## sodium cerium selenide NaCeSe₂ (R3̄m)
r2SCAN results
magnetic moment: 1.0 μB/formula unit

## rubidium gold rhodium chloride Rb₂AuRhCl₆ (Fm3̄m)
r²SCAN+rVV10 results
magnetic moment: 0.00 μB/formula unit

## InVCSn (P3m1)
revTPSS results
remark: another spin order may be lower
magnetic moment: 0.75 μB/formula unit

## CoAlO3 (P63/mmc)
r2SCAN results
magnetic moment: 0.00 μB/formula unit

## GdScS3 (Pnma)
HSEsol results
remark: in its own antiferromagnetic order
magnetic moment: 0.00 μB/formula unit

## K₃BO₃ (P1̄)
PBE results
magnetic moment: 0.00 μB/formula unit

## titanium telluride TiTe₃ (P2₁/m)
r²SCAN+rVV10 results
magnetic moment: 0.00 μB/formula unit

## Zr₂FeCo₂ intermetallic (Immm)
PBEsol results
remark: other calculations of this phase find no net moment
magnetic moment: 2.58 μB/formula unit

## TiVFeCo (F-43m)
TPSS results
remark: another spin order may be lower
magnetic moment: 1.82 μB/formula unit

## Mg₂PCl (Pmc2₁)
r2SCAN results
magnetic moment: 0.00 μB/formula unit

## Co4InO8 (F-43m)
r2SCAN results
remark: the magnetic order is undecided
magnetic moment: 0.00 μB/formula unit

## iron cobalt nickel boride FeCo₂NiB₂ (Cm)
RPBE results
remark: another spin order may be lower
magnetic moment: 3.89 μB/formula unit